Calculated properties

Within optB88-vdW, Mg2HgSe2Te (Cm) (remark: doubtful: it includes the strain energy of another functional's geometry) is found to have a formation energy of -0.91 eV per atom.

Within HSE06, CsAg3Se2 (C2/m) is found to have a formation energy of -0.54 eV per atom.

V3CS2 (R-3m) was studied in PBEsol, where its formation energy equals -0.91 eV per atom.

Ta3Ni (P4/mmm, No. 123) was studied in MACE-MPA-0 (machine-learned potential), where its formation energy equals -0.04 eV per atom.

AgScS2 (C2, No. 5) was studied in r2SCAN, where its formation energy equals -1.43 eV per atom.

MgSc4S5 (I4/m, No. 87) was studied in r2SCAN, where its formation energy equals -1.99 eV per atom.

Within r2SCAN+U, Li2FeOsO6 (R3, No. 146) is found to have a formation energy of -1.65 eV per atom.

Within PET-OMAD-S (machine-learned potential), ordered AlP0.5As0.5 (Pmc21, No. 26) is found to have a formation energy of -0.49 eV per atom.

Within r2SCAN, Tl2BaPtO4 (I-4m2) is found to have a formation energy of -1.14 eV per atom.

Within PET-OMAD-S (machine-learned potential), Pd2AlSn3 (Pn-3m, No. 224) is found to have a formation energy of -0.46 eV per atom.

PbGaAlTe4 (P4/nbm, No. 125) was studied in PBEsol, where its formation energy equals -0.35 eV per atom.

K2LiU2S6 (C2/m, No. 12) was studied in r2SCAN+rVV10, where its formation energy equals -1.67 eV per atom.